- InAl2GaP2Bi2 [Amm2]: PET-OMat-S (machine-learned potential) cell volume V 448.8 Å³, number of formula units Z 2
- HgSO4 [C2/c]: r²SCANh unit cell volume 361.4 Å³, number of atoms in the cell 24
- cubic TiAl3: PET-OMAD-S (machine-learned potential) volume of the unit cell (Z = 1) 61.58 Å³
- Ca3Zn2As4 [C2/m]: DFT-PBEsol cell volume (18 atoms) 386.7 Å³